DFT results

formula	space group	method	result
Li2SiSe3	Imm2	PBEsol	volume of the conventional unit cell (12 atoms) 267.4 Å³
Ca4PdPtAu2P4	Imm2, #44	r2SCAN+SOC	volume of the conventional unit cell 488.2 Å³; number of atoms in the cell 24
AuMg3	P-6m2, #187	WC	volume of the conventional unit cell (4 atoms) 81.69 Å³
Sc2PdAl6	P-3m1	OFR2	volume of the conventional unit cell (Z = 1) 156.6 Å³
Y3Ge	Cmcm	r2SCAN	volume of the conventional unit cell (16 atoms) 457.8 Å³
YTe3	Cmcm	r2SCAN	volume of the conventional unit cell (Z = 4) 493.8 Å³; volume per atom 30.86 Å³
InGaB2N4	I-42m, #121	r2SCAN	volume of the conventional unit cell 147.6 Å³; number of formula units Z 2
elpasolite Cs2KScCl6	-	r2SCAN+rVV10	volume of the conventional unit cell (Z = 4) 1261 Å³
SrB2S4	I4/m, #87	HSE06	volume of the conventional unit cell (Z = 2) 276.5 Å³
Sr2Zr7O16	R-3, #148	r2SCAN0	volume of the conventional unit cell (hexagonal axes) 942.0 Å³; number of atoms in the cell 75; volume per atom 12.56 Å³
ZrPtPdZn	F-43m, #216	rMS-RPBEl	volume of the conventional unit cell (16 atoms) 261.8 Å³; volume per atom 16.36 Å³
palladium(II) selenide	P42/mbc, #135	r2SCAN+D3	volume of the conventional unit cell (48 atoms) 948.0 Å³; volume per atom 19.75 Å³
Al2B5N4Sb3	R3m	r2SCAN+rVV10	volume of the conventional unit cell (hexagonal axes) 524.0 Å³; number of atoms in the cell 42
hexagonal La2O3	P-3m1	SevenNet-l3i5 (machine-learned potential)	volume of the conventional unit cell (Z = 1) 83.03 Å³; volume per atom 16.61 Å³
Sr5Mg19Ge12	P-62m	r2SCAN	volume of the conventional unit cell (36 atoms) 811.4 Å³
AuSb	Cmcm	PBEsol	volume of the conventional unit cell 194.3 Å³; number of formula units Z 4